compound; symmetry; method; remark; result
BaPd(IO3)4; P1; DFT-PBEsol; -; volume of the unit cell (18 atoms) 290.9 Å³
cesium magnesium titanium telluride (Cs2MgTiTe4); I-42m; TPSS; -; "cell volume V 628.4 Å³; number of formula units Z 2"
palladium silicide (Pd2Si3); P-3m1; DFT-PBE; -; "cell volume 80.18 Å³; number of atoms in the cell 5; volume per atom 16.04 Å³"
LiV3O12Te2; P-1; DFT (r2SCAN); -; "unit cell volume 458.6 Å³; number of atoms in the cell 36"
BP; P42/mnm; hybrid DFT (HSE06); -; "conventional cell volume 97.47 Å³; number of formula units Z 4; volume per atom 12.18 Å³"
palladium silicide (PdSi2); Fm-3m; PET-OMAD-S (machine-learned potential); -; "cell volume V 190.5 Å³; number of formula units Z 4"
CuNaH2Se2; C2; DFT-PBEsol; -; "cell volume (12 atoms) 249.2 Å³; volume per atom 20.76 Å³"
AlScO3 perovskite; Pnma; DFT (r2SCAN); -; "conventional cell volume 191.4 Å³; number of atoms in the cell 20"
intermetallic Ni3InSn2; P6/mmm; DFT (r2SCAN); -; "unit cell volume 102.1 Å³; number of formula units Z 1; volume per atom 17.01 Å³"
intermetallic Hf2V3Ni; R-3m; DFT (r2SCAN); -; cell volume V (hexagonal axes, Z = 3) 279.2 Å³
ordered BCl1.5I1.5; P-6; r2SCAN+rVV10; -; "unit cell volume (8 atoms) 273.8 Å³; volume per atom 34.22 Å³"
ThGeO4; I41/a; DFT (r2SCAN); -; conventional cell volume (Z = 4) 307.2 Å³
CuIr3; Pm-3m; DFT-PBEsol; -; conventional cell volume (4 atoms) 54.26 Å³
Ca8BiPTe4Br2; C222; hybrid DFT (HSE06); -; "volume of the conventional unit cell 992.4 Å³; number of formula units Z 2; volume per atom 31.01 Å³"
strontium tungsten oxide (SrWO4); P2/c; DFT (LDA); -; volume of the unit cell (12 atoms) 158.9 Å³
gamma′-AlPt3; -; MEAM (force field); -; "unit cell volume (Z = 1) 57.93 Å³; volume per atom 14.48 Å³"
CsGeAs; P3m1; DFT (r2SCAN); -; "volume of the conventional unit cell 94.00 Å³; number of atoms in the cell 3; volume per atom 31.33 Å³"
barium europium iodide (BaEu2I6); P-31m; r2SCAN+rVV10; -; "unit-cell volume (9 atoms) 427.1 Å³; volume per atom 47.45 Å³"
potassium copper indium selenide (K2CuIn3Se6); C2/c; BLYP; it relaxed far from the starting structure; cell volume (Z = 8) 3156 Å³
magnesium zinc tin oxide (Mg7Zn24SnO32); P1; r2SCANh; -; "conventional cell volume (Z = 1) 761.0 Å³; volume per atom 11.89 Å³"
intermetallic W3Cu2Al4; C2/m; EAM (force field); -; unit cell volume (Z = 2) 292.5 Å³
VCrS2Se2; P3m1; rev-vdW-DF2; -; "volume of the unit cell 106.8 Å³; number of formula units Z 1; volume per atom 17.81 Å³"
niobium vanadium phosphide (NbVP); Pnma; DFT (r2SCAN); -; "unit cell volume 167.3 Å³; number of formula units Z 4; volume per atom 13.94 Å³"
SnReS4; P2/m; r2SCAN+rVV10; -; "volume of the unit cell 121.7 Å³; number of formula units Z 1; volume per atom 20.29 Å³"